{"formula": "Ge2O3", "sg": "R-3", "case": "holes", "xc": "r2SCAN + SOC", "Seebeck coefficient at 900 K (doping 1e+18 per cm³) [μV/K]": 608, "Seebeck coefficient at 900 K (doping 1e+19 per cm³) [μV/K]": 411, "Seebeck coefficient at 900 K (doping 1e+20 per cm³) [μV/K]": 224, "Seebeck coefficient at 900 K (doping 1e+21 per cm³) [μV/K]": 112}
{"formula": "Ba2ZnBi2", "sg": "Ibam, orthorhombic", "case": "electrons as charge carriers", "xc": "HSE06 + SOC", "Seebeck coefficient at 600 K (doping 1e+18 per cm³) [μV/K]": 26, "Seebeck coefficient at 600 K (doping 1e+19 per cm³) [μV/K]": 19, "Seebeck coefficient at 600 K (doping 1e+20 per cm³) [μV/K]": -50, "Seebeck coefficient at 600 K (doping 1e+21 per cm³) [μV/K]": -65}